Computed values

Compound & Symmetry & System & Theory & Result \\
\hline
Ta5Nb4 & I4/mmm & +3% uniaxial strain along [001], other dimensions held & r2SCAN & mean density of states in a window of roughly ±0.2 eV centred on E_F 1.392 states/eV per atom; elastic strain energy 12.60 meV atom⁻¹; σ (uniaxial, tension positive) 7.490 GPa \\
EuIr3B2 & P6/mmm & - & PBEsol+SOC & mean density of states in a window of roughly ±0.2 eV centred on E_F 1.016 states/eV per atom; maximum atom-resolved spin moment 6.415 μ_B; highest atom-resolved orbital moment m_L in absolute value 0.603 μ_B \\
TaW4Cr4 & I4/mmm & under 12 GPa & r2SCAN-L & mean density of states in a window of roughly ±0.2 eV centred on E_F 0.532 states/eV per atom \\
LaC2 (lanthanum carbide) & Fm-3m & - & AM05 & mean density of states in a window of roughly ±0.2 eV centred on E_F 0.888 states/eV per atom; mean carrier speed at the Fermi energy 5.109 10⁵ m/s \\
Y2SiSe & R-3m & on the lattice of Sc2SiSe & optB88-vdW & mean density of states in a window of roughly ±0.2 eV centred on E_F 0.255 states/eV per atom; mean carrier speed at the Fermi energy 4.928 10⁵ m/s \\
Hf3In2 & R-3m & at 2 GPa & LDA & mean density of states in a window of roughly ±0.2 eV centred on E_F 0.944 states/eV per atom \\
Hf2Pt6C & Fm-3m & lattice parameters set to Hf2Rh6C values & PBEsol & mean density of states in a window of roughly ±0.2 eV centred on E_F 0.708 states/eV per atom; elastic stiffness constant C11 485.7 GPa; elastic stiffness constant C12 334.9 GPa \\
Ti2PdZn & I4/mmm & - & PBEsol & mean density of states in a window of roughly ±0.2 eV centred on E_F 1.107 states/eV per atom; mean carrier speed at the Fermi energy 3.788 10⁵ m/s \\